| formula | space group | system | theory | remark | result | lab value |
|---|---|---|---|---|---|---|
| hcp Fe | - | - | PBEsol+DMFT | - | electronic heat capacity coefficient 4.277 mJ/(mol K²) | Fe (bcc, Im-3m): Sommerfeld coefficient = 5 mJ/(mol K²) |
| Ta₂Mn₃Al | P4/mmm, No. 123 | under biaxial strain of -1.2% in the (110) plane | PBEsol+DMFT | - | electronic heat capacity coefficient 29.604 mJ/(mol K²) | - |
| ZnGa₂TeSe₃ | P1, No. 1 | - | r2SCAN+rVV10 | - | isochoric molar heat capacity at 50 K 61.6 J/(mol K); isochoric molar heat capacity at 100 K 116.9 J/(mol K); isochoric molar heat capacity at 200 K 155.4 J/(mol K); isochoric molar heat capacity at 298 K 165.2 J/(mol K); isochoric molar heat capacity at 600 K 172.2 J/(mol K); isochoric molar heat capacity at 1000 K 173.6 J/(mol K) | - |
| filled β-Mn-type Mo₃Pt₂N | - | - | r²SCAN | - | ΔE_hull 3 meV per atom; E_coh per atom 5.92 eV atom⁻¹; density of states at the Fermi level 0.22 per eV per atom; unrenormalised electronic heat capacity coefficient 3.06 mJ/(mol K²); density 14.29 g/cm^3; E_form (SOC) -0.407 eV atom⁻¹ | - |
| Mo₇₂Ni₂₈ amorphous alloy | - | - | r²SCAN | a learned potential made the glass | vibrational entropy S_vib at 300 K 3.93 k_B per atom; zero-point vibrational energy 32.1 meV per atom | - |
| MgRu2Se5 | Pmn21 | - | PET-MAD, harmonic, at constant volume, on a structure that the potential relaxed and DFT didn't | - | constant-volume heat capacity C_V at 298 K (MLIP, harmonic approximation) 184.8 J/(mol K) | - |
| Ni₂In₃ with 2 of 12 In atoms replaced by Zn | - | - | r²SCAN | - | relative volume change upon formation from the pure elements -10.2 %; heat of formation (ΔH_form) -0.211 eV/atom; formation energy relative to competing phases 0.012 eV/atom | - |
| AuPd₃ | I4/mmm, No. 139 | cell parameters taken from AuCu₃ | PBEsol+DMFT | - | electronic heat capacity coefficient 12.184 mJ/(mol K²) | - |
| NiPt₃Al₈ | Pm-3m, No. 221 | - | PBEsol+DMFT | - | electronic heat capacity coefficient 10.66 mJ/(mol K²) | - |
| V4MoSn | Cmmm | - | r²SCAN | - | ΔE_hull 94 meV per atom; E_coh per atom 4.64 eV atom⁻¹; density of states at the Fermi level 0.80 per eV per atom; unrenormalised electronic heat capacity coefficient 11.34 mJ/(mol K²); density 7.76 g/cm^3; E_form (SOC) -0.047 eV atom⁻¹ | - |
| Co4Ga3Ge | P4/mmm | at 10 GPa | PBEsol+DMFT | - | electronic heat capacity coefficient 29.096 mJ/(mol K²) | - |
| MnGa2Te3S | P1 | - | r2SCAN+rVV10 | - | isochoric molar heat capacity at 50 K 67.2 J/(mol K); isochoric molar heat capacity at 100 K 119.0 J/(mol K); isochoric molar heat capacity at 200 K 155.4 J/(mol K); isochoric molar heat capacity at 298 K 165.2 J/(mol K); isochoric molar heat capacity at 600 K 172.2 J/(mol K); isochoric molar heat capacity at 1000 K 173.6 J/(mol K) | - |
| ZrZn₂Ga | P4/mmm, No. 123 | - | r²SCAN | - | ΔE_hull 0.0 meV per atom; E_coh per atom 3.34 eV atom⁻¹; density of states at the Fermi level 0.29 per eV per atom; unrenormalised electronic heat capacity coefficient 2.72 mJ/(mol K²); density 7.39 g/cm^3 | - |
| Sc₃Ni₇Si₄ | C2/m, No. 12 | - | r²SCAN | - | ΔE_hull 48 meV per atom; E_coh per atom 5.27 eV atom⁻¹; density of states at the Fermi level 0.57 per eV per atom; unrenormalised electronic heat capacity coefficient 18.8 mJ/(mol K²); density 5.93 g/cm^3 | - |
| Y4N3 | R-3m | - | r2SCAN+rVV10, harmonic | - | ω_max (r2SCAN) 512 cm^-1; phonon entropy at 298 K calculated with r2SCAN 160.3 J/(mol K); largest imaginary phonon frequency from dispersion-corrected r2SCAN (given as negative, 0 if none) 0 cm^-1 | - |
| ErRh4B4 | P42/nmc | - | r²SCAN | - | ΔE_hull 16 meV per atom; density of states at the Fermi level 0.46 per eV per atom; unrenormalised electronic heat capacity coefficient 9.72 mJ/(mol K²); density 9.97 g/cm^3 | - |
| Rh₂ZrAl | I4/mmm, No. 139 | - | r²SCAN | - | ΔE_hull 0.0 meV per atom; E_coh per atom 6.08 eV atom⁻¹; density of states at the Fermi level 0.29 per eV per atom; unrenormalised electronic heat capacity coefficient 2.72 mJ/(mol K²); density 8.64 g/cm^3 | - |
| PtCu₂Al₄ | Cmmm, No. 65 | - | r²SCAN | - | lowest optical phonon frequency at Γ (imaginary shown as negative) 82.43 cm^-1; average linear thermal expansion coefficient at 300 K 11.63 ppm/K; Grüneisen coefficient at a temperature of 300 K 1.896; heat capacity C_p at 300 K 162.19 J/(mol K); S at 298.15 K 200.27 J/(mol K) | - |
| Hf₄MnIr₃ | I4/mmm, No. 139 | - | r²SCAN | - | ΔE_hull 68 meV per atom; E_coh per atom 7.03 eV atom⁻¹; density of states at the Fermi level 0.46 per eV per atom; unrenormalised electronic heat capacity coefficient 8.64 mJ/(mol K²); density 16.4 g/cm^3; E_form (SOC) -0.786 eV atom⁻¹ | - |
| CuAl2-type FeSn₂ | - | - | PBEsol+DMFT | - | electronic heat capacity coefficient 47.13 mJ/(mol K²) | - |
| SrZnZr2N4 | Cmcm | - | r²SCAN | - | phonon entropy S_ph(50 K) 11.2 J/(mol K); phonon entropy S_ph(100 K) 44.8 J/(mol K); phonon entropy S_ph(200 K) 114.4 J/(mol K); phonon entropy S_ph(298 K) 172.8 J/(mol K); phonon entropy S_ph(600 K) 295.2 J/(mol K); phonon entropy S_ph(1000 K) 392.8 J/(mol K) | - |
| PaFeH5 | Immm | - | r²SCAN | - | ΔE_hull 39 meV per atom; E_coh per atom 3.51 eV atom⁻¹; density of states at the Fermi level 0.32 per eV per atom; unrenormalised electronic heat capacity coefficient 5.32 mJ/(mol K²); density 8.97 g/cm^3; E_form (SOC) -0.268 eV atom⁻¹ | - |
| Zr5Ga2Bi2 | Cmce | - | r²SCAN | - | ΔE_hull 2 meV per atom; E_coh per atom 4.91 eV atom⁻¹; density of states at the Fermi level 0.70 per eV per atom; unrenormalised electronic heat capacity coefficient 14.85 mJ/(mol K²); density 8.34 g/cm^3; E_form (SOC) -0.600 eV atom⁻¹ | - |
| Zr₃Ru₅Si₂ | P4/mbm, No. 127 | - | r²SCAN | - | ΔE_hull 0.0 meV per atom; E_coh per atom 6.59 eV atom⁻¹; density of states at the Fermi level 0.19 per eV per atom; unrenormalised electronic heat capacity coefficient 4.4 mJ/(mol K²); density 8.79 g/cm^3 | - |